We ran r2SCAN+rVV10 on the (001) surface plane of MgSnAsP in I2$_1$2$_1$2$_1$ and found that its surface electron affinity χ from a semilocal functional is 3.91 eV and its surface semi-local DFT ionization potential (IP) is 5.48 eV. When the (11-20) surface of HgGa4Sb4Te in R3m is calculated with r2SCAN+rVV10, the surface electron affinity χ from a semilocal functional is 4.20 eV and the surface semi-local DFT ionization potential (IP) is 4.61 eV. We ran r2SCAN+rVV10 on the (010) surface plane of M-SbOF and found that its surface electron affinity χ from a semilocal functional is 2.68 eV and its surface semi-local DFT ionization potential (IP) is 6.34 eV.